RaTaN2 (P4/nmm)
functional: r²SCAN+rVV10
total magnetic moment per formula unit: 0.00 μB

La₃As₂Se (Immm)
functional: r²SCAN+rVV10
total magnetic moment per formula unit: 0.00 μB

NdHI₂ (P6₃/mmc)
functional: LDA
remark: another spin order may be lower
total magnetic moment per formula unit: 3.0 μB

Ti₃Co₂Cu₂Al (Pmm2)
functional: SCAN+rVV10
remark: another spin order may be lower
total magnetic moment per formula unit: 1.80 μB

Sc₂GeTe₄ (C2/m)
functional: r²SCAN+rVV10
total magnetic moment per formula unit: 0.00 μB

SrP₃ (C2/m)
functional: r2SCAN
total magnetic moment per formula unit: 0.00 μB

FeGa₂S₅ (Pmn2₁)
functional: HSE06+D3
total magnetic moment per formula unit: 4.0 μB

lithium aluminum tetrafluoride (P2/c)
functional: r2SCAN
total magnetic moment per formula unit: 0.00 μB

LaAsO4 (I41/amd)
functional: r²SCAN+rVV10
total magnetic moment per formula unit: 0.00 μB

sodium manganese(III) oxide (P1̄)
functional: B3LYP
total magnetic moment per formula unit: 0.00 μB

In₂GeS (I4̄2d)
functional: HSEsol
total magnetic moment per formula unit: 0.00 μB

Mn₄BiAs₂ (P6₃/mmc)
functional: r2SCAN
total magnetic moment per formula unit: 0.00 μB

low-temperature orthorhombic La₂NiO₄
functional: PBEsol
remark: doubtful: it relaxed to a cell whose proportions differ from the given one's by over 8%; other calculations of this phase find no net moment
total magnetic moment per formula unit: 0.55 μB

orthorhombic cadmium diphosphide
functional: HSE06
total magnetic moment per formula unit: 0.00 μB

KMgNiO₆I (P312)
functional: PBEsol+U
total magnetic moment per formula unit: 2.0 μB

Mn₄CoNiPt₂ (P4/mmm)
functional: r2SCAN
total magnetic moment per formula unit: 19.0 μB